Simulation summary

1. rhodium titanium telluride (Rh2TiTe3) (space group P21/m, monoclinic): r2SCAN+rVV10 exfoliation energy per unit area 29.0 meV Å⁻², energy cost per atom of exfoliating a layer 106 meV per atom, N(E_F) of the monolayer 0.65 per eV per atom, work function of the layer 4.58 eV, out-of-plane distance between a layer's outermost nuclei 4.00 Å